Simulation summary

Sr4Au3Bi [I4/mmm] was studied in DFT-r2SCAN, where its interband ε2 at 3 eV equals 5.5 and its interband ε2 at 5 eV equals 4.8.
ScZr2TaC4 [P2/m, #10] was studied in DFT-r2SCAN, where its average interband ε₂ between 800 and 2500 nm equals 24.
Within r2SCAN+U, TlV2(P2O7)2 [P-1, #2] is found to have a hole effective mass at 13° from [1−11] of 5.4 mₑ, a hole effective mass at 25° from [10−1] of 9.2 mₑ and a hole effective mass at 23° from [111] of 12 mₑ.
An iodine monovacancy in BiI3 [P-31m, #162] was studied in DD-RSH-CAM, where its transition level ε(+1/-1) measured from the VBM equals 1.95 eV and its transition level ε(+1/-1) measured down from the CBM equals 1.33 eV.
Within r2SCAN+rVV10 shifted to the HSE06 gap, C12H12CoN8O2 [P21/c, #14] is found to have a refractive index for 589 nm light polarised at an angle of 14° to the a-axis of 1.64, a refractive index n along [010] at λ = 589 nm of 1.81 and a n(589 nm) at 33° from c of 2.10.
Within Meep, on r2SCAN, Sc2Zr3Ge4 [P21/c] is found to have a polarization extinction ratio (PER) of the wire grid at 365 nm of 29.8 dB and a WGP transmittance at 365 nm of 65 %.
Sc2SnN [P63/mmc, #194] was studied in r2SCAN+SOC (remark: doubtful: it includes the strain energy of another functional's geometry), where its formation energy per atom equals -1.43 eV/atom.
NaBaAsS3 [P21/c, #14] was studied in DFT-HSE06, where its theoretical bandgap equals 2.68 eV.
Pd5Cu4Al [P4/mmm, #123] was studied in DFT-r2SCAN, where its interband ε2 at 3 eV equals 9.2 and its interband ε2 at 5 eV equals 4.8.
Within revPBE0, SnGeHfO6 [P312, #149] is found to have a C33 of 277.2 GPa, a C44 of 121.3 GPa, a ν_VRH of 0.280, a polycrystalline longitudinal sound velocity of 6.823 km/s, a transverse sound velocity vt of the polycrystalline aggregate of 3.771 km/s and an elastic Debye temperature θD of 558.4 K.
Sr2AlVO5 [Ima2, #46] was studied in r2SCAN+U, where its root-mean-square displacement of strontium atoms along a at 298 K equals 0.072 angstrom, its root mean square displacement (RMSD) of Sr along the crystallographic b axis at 298 K equals 0.077 angstrom, its u_rms of Sr along c at 298 K equals 0.083 angstrom, its root-mean-square displacement of aluminum atoms along a at 298 K equals 0.061 angstrom, its root mean square displacement (RMSD) of Al along the crystallographic b axis at 298 K equals 0.065 angstrom and its u_rms of Al along c at 298 K equals 0.065 angstrom.
Li4MnH6 [Im-3m, #229] was studied in DFT-r2SCAN, where its formation energy per atom equals -0.31 eV/atom.
Within DFT-r2SCAN, Sc2O2Se [P-3m1, #164] is found to have a hole effective mass mh* in the (001) plane of 0.43 mₑ and an effective hole mass along the crystallographic c axis of 4.0 mₑ.
Within DD-RSH-CAM, O vacancy in YAB (YAl3(BO3)4) [R32] (site 18f at 0.03 0.82 0.19) is found to have a transition level ε(+2/0) measured from the VBM of 5.75 eV and a transition level ε(+2/0) measured down from the CBM of 3.89 eV.
Within DFT-r2SCAN, La2O [P4/mmm] is found to have a r2SCAN square-wire resistivity ρ (w = 8 nm, T = 300 K, any SOC correction included) of 61.7 μΩ·cm, a Drude relaxation time at 300 K (r2SCAN, with any spin-orbit correction) of 3.0 fs, an electrical resistivity due to phonon scattering at 77 K in the Ziman approximation, using r2SCAN with any correction for spin-orbit interaction of 11.61 μΩ·cm, a plasma frequency ωp (r²SCAN, with any spin-orbit correction) of 5.31 eV, a temperature coefficient of resistivity (TCR) due to electron-phonon scattering at 300 K of 0.350 % per K and a ratio of worst-direction to best-direction resistivity in r2SCAN, after any SOC correction of 1.14.
Within DFT-r2SCAN, the (11-20) face of wurtzite CdTe [P63mc, #186] is found to have a γ_surf of 0.23 J/m2.
Within HSE06 + SOC, laitakarite (Bi4Se3) is found to have a σa/τ (undoped, 300 K) of 42 ×10¹⁸ per Ω m s, a σa/τ (undoped, 600 K) of 42 ×10¹⁸ per Ω m s, a σa/τ (undoped, 900 K) of 45 ×10¹⁸ per Ω m s, an intrinsic c-axis conductivity normalised by the relaxation time τ at 300 K of 19 ×10¹⁸ per Ω m s, an intrinsic c-axis conductivity normalised by the relaxation time τ at 600 K of 19 ×10¹⁸ per Ω m s and an intrinsic c-axis conductivity normalised by the relaxation time τ at 900 K of 19 ×10¹⁸ per Ω m s.
Within DFT-PBEsol, FeCo4Ni3 [Pmm2, #25] is found to have a cell volume per atom of 10.5 Å³ per atom.
Within DFT-r2SCAN, V2CrGa [P4/mmm, #123] (remark: The state that began with all its spins parallel has lost its moments, and lies 36 meV per spin above this order in r2SCAN, which is far less than parallel spins do in the model. So its spins don't follow the model, and none of these values can be relied on) is found to have a mean V spin magnetic moment including the spin polarization it induces of 1.81 μ_B and a mean Cr spin magnetic moment including the spin polarization it induces of 1.51 μ_B.
Within r2SCAN+rVV10, TlNbO2Br2 [Amm2, #38] is found to have a density ρ of 5.87 g/cm3, an E_hull (compound itself excluded from the hull) of 74 meV/atom and a cohesive energy Ec of 4.79 eV/atom.
Within DFT-r2SCAN, a selenium atom occupying a phosphorus lattice site in Sc2HfP2 [P4/mbm, #127] (on 1 of 16 sublattice sites) is found to have a D(E) averaged from about 0.4 eV below to about 0.4 eV above EF of 0.646 states/eV per atom.
Within r2SCAN+rVV10, the Mössbauer hyperfine parameters of 119Sn in PdSn4Se3 [Pm, #6] is found to have a mean IS (vs. CaSnO3 or SnO2) of 3.05 mm/s.
Within DFT-r2SCAN, ZrZn4 [Imma, #74] is found to have a C_abs/V of a small sphere in water (400–700 nm) of 16 μm²/μm³ and a C_abs/V of a small sphere in water (700–1350 nm) of 5.2 μm²/μm³.
Rb2MgMnF6 [Fm-3m] (spins ferromagnetic) was studied in TPSSh, where its magnetic moment equals 0.50 Bohr magnetons per atom.
La8Ir3Te4S [R-3m, #166] was studied in r2SCAN+rVV10, where its first-neighbor distance r(La–Ir) equals 2.91 angstrom, its first-neighbor distance r(La–S) equals 3.01 angstrom and its first-neighbor distance r(La–Te) equals 3.25 angstrom.
Ac2H4Se [R-3m, #166] was studied in DFT-r2SCAN, where its electron mass m* in the basal (ab) plane equals 1.1 mₑ and its electron m* (∥ c) equals 1.1 mₑ.
Within DFT-r2SCAN, V5As [Cmmm, #65] is found to have a plasma energy ħω_p of 3.32 eV, a root-mean-square Fermi velocity of 3.25 ×10⁵ m/s, a ρλ of 15.2 ×10⁻¹⁶ Ω m², a smallest intraband plasma frequency of 3.09 eV, an ωp,max of 3.69 eV and a best-axis ρλ of 12.1 ×10⁻¹⁶ Ω m².
Within DFT-PBEsol, CrO [P42/mmc, #131] (-0.8% (001) biaxial strain) is found to have a conduction-band effective mass of 0.57 mₑ.
Within DFT-r2SCAN, Ta6Fe5Rh [Immm, #71] is found to have a site-resolved magnetic moment (Rh) of 0.24 μ_B.
BaAlTaO5 [C2/c] was studied in DFT-HSE06, where its ε_inf equals 3.60, its optical refractive index equals 1.90, its birefringence magnitude equals 0.050, its normal-incidence reflectance below the band gap equals 0.096 and its electronic polarizability αe equals 12.5 Å³ per formula unit.
Within PET-MAD-S 1.6 (machine-learned potential), CuAu-ordered AlGaN2 [P-4m2] is found to have a cell volume per atom of 10.9 Å³ per atom.
Indium on the titanium site in In2TiO5 [Pnma, #62] (Δμ at the growth limit of lowest defect ΔHf) was studied in r2SCAN with HSE06 band edges, where its defect formation energy at mid-gap equals 2.05 eV.